Calculated properties

ScZrPd2 (space group Fm-3m) by DFT (r2SCAN) => absorption of a small sphere in water (400 to 700 nm) 29 μm²/μm³, absorption of a small sphere in water (700 to 1350 nm) 6.0 μm²/μm³
orthorhombic Ir₃MgY₃Zn₂ (space group Amm2) by DFT (r2SCAN) => absorption of a small sphere in water (400 to 700 nm) 14 μm²/μm³, absorption of a small sphere in water (700 to 1350 nm) 4.0 μm²/μm³
Y2SiAs (space group Cmcm) by DFT (r2SCAN) => absorption of a small sphere in water (400 to 700 nm) 11 μm²/μm³, absorption of a small sphere in water (700 to 1350 nm) 6.1 μm²/μm³
Y4PTeS2 (space group P2/m) by DFT (r2SCAN) => absorption of a small sphere in water (400 to 700 nm) 25 μm²/μm³, absorption of a small sphere in water (700 to 1350 nm) 12 μm²/μm³